We ran DFT (r2SCAN) on Ga$_5$GeP$_3$S (space group C222$_1$) and found that its volume per atom is 20.9 Å^3/atom.